[r2SCAN+U] In2V2O7 (#8) (remark: has imaginary modes): phonon ω_min (imaginary modes negative) = -77 cm⁻¹, maximum phonon wavenumber = 827 cm⁻¹, maximum ωLO(Γ) = 796 cm⁻¹